Formula, Symmetry, Case, Method, Result
Zr4Ta3, "P6/mmm, no. 191", -, r²SCAN, bulk modulus B_0 129 GPa
Mg2Hg3Se3Te2, "R3m, no. 160", -, PET-OMAD-S+D3(BJ) (machine-learned potential), lowest ω_opt(Γ) (< 0 if imaginary) 13.19 cm-1
α-zirconium oxyphosphate(20-1) slab, -, "outermost layer O, subsurface O and P, from the bulk band edges", HSE06, surface ionization potential 9.03 eV
BaHAsO4·H2O, "Pbca, no. 61", -, r²SCAN, mean Bader atomic volume of barium 24.7 Å^3; mean Bader atomic volume of hydrogen 1.6 Å^3; mean Bader atomic volume of arsenic 8.0 Å^3; mean Bader atomic volume of oxygen 17.4 Å^3
YMgPdGa, "F-43m, no. 216", -, r²SCAN, unscreened intraband plasma energy 5.60 eV; lowest plasmon energy ħω_pl 12.44 eV; Q_LSP (−ε′/ε″) at 633 nm 0.48; solar absorptance of an opaque sample 39 %; fraction of daylight transmitted by a 10-nm-thick film 46 %; interband ε_2 averaged over 800–2500 nm 30
HfZnGe, "P4/nmm, no. 129", -, r²SCAN, unscreened intraband plasma energy 3.69 eV; minimum Drude plasma frequency over polarization directions 3.18 eV; lowest plasmon energy ħω_pl 17.41 eV; solar absorptance of an opaque sample 46 %; fraction of daylight transmitted by a 10-nm-thick film 21 %; width of the hyperbolic region 0.00 eV
FrNaPo, "P4/nmm, no. 129", -, r²SCAN+rVV10, E(VB) − E(VB−1) 0.00 eV
copper(III) fluoride (CuF3), "P6322, no. 182", -, r²SCAN, formation energy relative to the convex hull 21 meV/atom; E_coh per atom 3.27 eV per atom; theoretical density 4.79 g cm⁻³